{"compound": "Cd2Mn3O8", "space_group": "C2/m", "method": "HSE06", "remark": "with a line 85% as strong at 500 cm⁻¹", "position of the strongest IR peak (HSE06) [cm^-1]": 419}